DFT results

chalcopyrite InCuS2 [No. 122] by RPBE → P-wave velocity 4.49 km s⁻¹, shear sound velocity 2.37 km s⁻¹, T_Debye 275 K [experimental value: Debye temperature = 264 K (chalcopyrite)]
amorphous B65Al19Si10Mg6 oxide by r2SCAN+rVV10 (remark: a learned potential made the glass) → compressional wave velocity 4.92 km s⁻¹, shear-wave velocity V_S 2.87 km s⁻¹
a-(SiO2)0.529(B2O3)0.257(Al2O3)0.213 by r2SCAN+rVV10 (remark: a learned potential made the glass) → compressional wave velocity 5.64 km s⁻¹, shear-wave velocity V_S 3.28 km s⁻¹